crystal, symmetry, theory, ρλ figure of merit along the worst transport axis [×10⁻¹⁶ Ω m²]
SrMg4Ga4, P42/nmc, r2SCAN, 62.8
bismuth nickel telluride BiNi2Te2, P6_3/mmc, r2SCAN+rVV10, 29.5